Computed values

Compound & Space group & Method & Density [g/cm³] & Energy above competing phases [meV/atom] \\
\hline
Ra3Mo2O9 & Cm & r²SCAN+U & 7.73 & 21 \\
Tl$_2$VO$_3$ & Pm & r²SCAN+U & 7.25 & 46 \\